Ba₃NiON₂ (space group P4/mmm) / r2SCAN / √⟨u_c²⟩ of N at 298 K 0.098 angstrom / rms thermal displacement of N atoms normal to the c axis at 298 K 0.113 angstrom
ZnGeO3 (space group Pnma) / r2SCAN / square root of the a-axis mean-square displacement of Zn at 298 K 0.075 angstrom / rms displacement of Zn along the b axis at 298 K 0.085 angstrom / √⟨u_c²⟩ of Zn at 298 K 0.074 angstrom / square root of the a-axis mean-square displacement of Ge at 298 K 0.052 angstrom / rms displacement of Ge along the b axis at 298 K 0.055 angstrom / √⟨u_c²⟩ of Ge at 298 K 0.053 angstrom
BaMg₂Ge₂ (space group I4/mmm) / r2SCAN / √⟨u_c²⟩ of Ba at 298 K 0.101 angstrom / rms thermal displacement of Ba atoms normal to the c axis at 298 K 0.100 angstrom / √⟨u_c²⟩ of Mg at 298 K 0.101 angstrom / rms thermal displacement of Mg atoms normal to the c axis at 298 K 0.100 angstrom / √⟨u_c²⟩ of Ge at 298 K 0.090 angstrom / rms thermal displacement of Ge atoms normal to the c axis at 298 K 0.096 angstrom
Hf2ZrNi4Bi4 (space group I-42m) / r2SCAN / √⟨u_c²⟩ of Bi at 298 K 0.073 angstrom / rms thermal displacement of Bi atoms normal to the c axis at 298 K 0.074 angstrom
BaNbO₂N (space group P4mm) / r2SCAN / √⟨u_c²⟩ of N at 298 K 0.073 angstrom / rms thermal displacement of N atoms normal to the c axis at 298 K 0.089 angstrom
Eu5Ru2O12 (space group C2/m) / r2SCAN / square root of the a-axis mean-square displacement of O at 298 K 0.080 angstrom / rms displacement of O along the b axis at 298 K 0.079 angstrom / √⟨u_c²⟩ of O at 298 K 0.082 angstrom
Ni₃Mo₂O₈(TeO₃) (space group C2/m) / r²SCAN+U / square root of the a-axis mean-square displacement of Ni at 298 K 0.072 angstrom / rms displacement of Ni along the b axis at 298 K 0.069 angstrom / √⟨u_c²⟩ of Ni at 298 K 0.075 angstrom / square root of the a-axis mean-square displacement of Mo at 298 K 0.065 angstrom / rms displacement of Mo along the b axis at 298 K 0.063 angstrom / √⟨u_c²⟩ of Mo at 298 K 0.064 angstrom
ZnFe(PO4)2 (space group P21/m) / r²SCAN+U / square root of the a-axis mean-square displacement of Zn at 298 K 0.101 angstrom / rms displacement of Zn along the b axis at 298 K 0.092 angstrom / √⟨u_c²⟩ of Zn at 298 K 0.093 angstrom / square root of the a-axis mean-square displacement of Fe at 298 K 0.083 angstrom / rms displacement of Fe along the b axis at 298 K 0.077 angstrom / √⟨u_c²⟩ of Fe at 298 K 0.080 angstrom